Calculated properties

NbTaC [Pnma, #62]; r2SCAN; optical absorption per unit volume of a small spherical particle in water between 400 and 700 nm 12 μm²/μm³; optical absorption per unit volume of a small spherical particle in water between 700 and 1350 nm 4.1 μm²/μm³